With r2SCAN+rVV10, we obtain for the 121Sb Mössbauer spectrum of La3Sb2Se in Fddd a mean isomer shift against InSb of 1.13 mm/s.
Calculations on the 121Sb Mössbauer spectrum of Sr2MgPd3Sb4 in P-4m2 with r²SCAN yield a mean isomer shift against InSb of 0.37 mm/s.
With r2SCAN+rVV10, we obtain for the 121Sb Mössbauer spectrum of OSb2Sr3 in Cmcm a mean isomer shift against InSb of -0.21 mm/s.